## B2 Mg1 O6 Yb2 (space group R-3m, rhombohedral)
r2SCAN+rVV10 results
conventional cell volume (hexagonal axes, 33 atoms): 347.5 Å³

## In1 Ir1 Rh1 Ta1 (space group I-4m2, tetragonal)
r²SCAN results
conventional cell volume: 128.7 Å³
number of atoms in the cell: 8